rutile-type silicon dioxide by RPBE -> unit cell volume 49.16 Å³, number of atoms in the cell 6